Simulation summary

crystal; symmetry; case; functional; remark; result
monoclinic P₃S₂TeY₆; C2/m, no. 12; -; DFT-HSE06; -; near-Fermi-level density of states (DOS, window half-width ≈ 0.4 eV) 0.287 states/eV per atom
monoclinic Pd₈Sn₃; C2/m, no. 12; +1.5% strain applied along the [100] axis; DFT-PBEsol; doubtful: the average over energy may be far from the value at the Fermi level itself, and can even change the other way; near-Fermi-level density of states (DOS, window half-width ≈ 0.4 eV) 0.446 states/eV per atom
tetragonal H₄Mg₂Pd; I4/mmm, no. 139; -; DFT (LDA); -; near-Fermi-level density of states (DOS, window half-width ≈ 0.4 eV) 0.103 states/eV per atom
monoclinic Al₄Cu₄Mo₃; Cm, no. 8; neutral aluminum vacancy (V(Al)) (site 1 of 4), 33 atoms per supercell; DFT-HSE06; -; near-Fermi-level density of states (DOS, window half-width ≈ 0.4 eV) 0.374 states/eV per atom
rhombohedral SSnTe; R3m, no. 160; tin-site lead (Pb(Sn)) (3-fold site), 1/8 substitution; SCAN; -; near-Fermi-level density of states (DOS, window half-width ≈ 0.4 eV) 0.293 states/eV per atom
monoclinic AlV₅; C2/m, no. 12; vanadium-site molybdenum (Mo(V)) (site 1 of 3), 1/20 substitution; DFT-HSE06; -; near-Fermi-level density of states (DOS, window half-width ≈ 0.4 eV) 0.634 states/eV per atom
monoclinic AsBi₂In₂Sr₂; C2/m, no. 12; -; r2SCAN+SOC; -; near-Fermi-level density of states (DOS, window half-width ≈ 0.4 eV) 0.311 states/eV per atom
orthorhombic Ge₄HfLa₂Pt₃; C222, no. 21; germanium-site antimony (Sb(Ge)) (site 1 of 3), 1/12 substitution; DFT-PBEsol; -; near-Fermi-level density of states (DOS, window half-width ≈ 0.4 eV) 0.382 states/eV per atom
Mg2ScCu; C2/m; -; SOGGA; -; near-Fermi-level density of states (DOS, window half-width ≈ 0.4 eV) 0.681 states/eV per atom
orthorhombic AlBaGa₆InSr; Imm2, no. 44; under biaxial strain of +2% in the (010) plane, other dimensions fixed; DFT-PBEsol; doubtful; "near-Fermi-level density of states (DOS, window half-width ≈ 0.4 eV) 0.310 states/eV per atom; E_strain 6.193 meV per atom"
orthorhombic Ge₂PtRh; Pmn2₁, no. 31; rhodium-site silver (Ag(Rh)), 1/8 substitution; vdW-DF3-opt1; -; near-Fermi-level density of states (DOS, window half-width ≈ 0.4 eV) 0.285 states/eV per atom
tetragonal CoRh₂Ru; P4/mmm, no. 123; -; optB86b-vdW; -; "near-Fermi-level density of states (DOS, window half-width ≈ 0.4 eV) 1.274 states/eV per atom; spin polarization near the Fermi level -19.28 %; largest single-site spin moment (m_max) 1.661 μB"
tetragonal AsPd₅Sc; P4/mmm, no. 123; arsenic-site aluminum (Al(As)), 1/4 substitution; DFT-PBEsol; -; near-Fermi-level density of states (DOS, window half-width ≈ 0.4 eV) 0.192 states/eV per atom
MgY2Rh; P4/mmm; neutral He interstitial, 32-atom cell; r2SCAN+SOC; -; near-Fermi-level density of states (DOS, window half-width ≈ 0.4 eV) 0.680 states/eV per atom
triclinic Cr₄In; P1̄, no. 2; -; r2SCAN-L; -; near-Fermi-level density of states (DOS, window half-width ≈ 0.4 eV) 0.821 states/eV per atom